Simulation summary

| Compound | Space group | Method | Remark | Formation energy referenced to the Cmmm phases of Au3Ag and Cd3Ag [meV/atom] |
|---|---|---|---|---|
| Ag2Au5Cd | Immm, No. 71 | r2SCAN+SOC | doubtful: it includes the strain energy of another functional's geometry | -68.08 |